DFT results

| Formula | Symmetry | Theory | Result |
|---|---|---|---|
| Ni4BP7 | R3, #146 | DFT-LDA | unit cell volume (hexagonal axes) 446.8 Å³; number of atoms in the cell 36 |
| Sc7U2S10 (scandium uranium sulfide) | Pm, #6 | r2SCAN+rVV10 | volume of the conventional unit cell 363.5 Å³; number of atoms in the cell 19 |
| MgZn2O3 (magnesium zinc oxide) | Cm, #8 | DFT-LDA | cell volume V (Z = 4) 275.0 Å³ |
| Ca2CoO3 | P-3m1 | hybrid DFT (HSE06) | unit-cell volume 73.19 Å³; number of atoms in the cell 6; volume per atom 12.20 Å³ |
| Pb4Sn2SbAsO13 | C2, #5 | DFT (r2SCAN) | unit cell volume 1149 Å³; number of formula units Z 4 |
| Si | Cmcm, #63 | Tersoff (force field) | cell volume 160.3 Å³; number of atoms in the cell 8 |
| Fe-Pt-Ni compound FePtNi6 | P4/mmm, #123 | PET-OMat-S (machine-learned potential) | volume of the unit cell 92.50 Å³; number of formula units Z 1 |
| Pd-Ag-Ga compound Pd2AgGa | P4/mmm, #123 | DFT (r2SCAN) | conventional cell volume (4 atoms) 60.81 Å³ |
| Ga5AlP3N3 | Cm, #8 | SevenNet-l3i5 (machine-learned potential) | unit-cell volume 372.0 Å³; number of atoms in the cell 24; volume per atom 15.50 Å³ |
| HfSeS | C2/m, #12 | PET-MAD-S 1.6+D3(BJ) (machine-learned potential) | unit cell volume (12 atoms) 286.4 Å³ |
| Mg2Hg2S3Se | P3m1, #156 | DFT (PBEsol) | volume of the unit cell 198.2 Å³; number of formula units Z 1; volume per atom 24.78 Å³ |
| KPt7CuHgSi8 | P1 | DFT (r2SCAN) | volume of the unit cell 318.8 Å³; number of formula units Z 1 |
| Fr4O5At | I4 | r2SCAN+rVV10 | unit cell volume (Z = 2) 509.0 Å³ |
| C10H8Br2Cl2Sb2Pt | P-1 | r2SCAN+D3(BJ) | conventional cell volume 363.1 Å³; number of formula units Z 1 |
| Ca-Ir-Sn compound Ca2Ir3Sn | R-3m, #166 | DFT (r2SCAN) | unit cell volume (hexagonal axes) 344.5 Å³; number of atoms in the cell 18 |
| EuZrS3 (europium zirconium sulfide) | Pnma, #62 | PBE+U | volume of the conventional unit cell (20 atoms) 471.0 Å³ |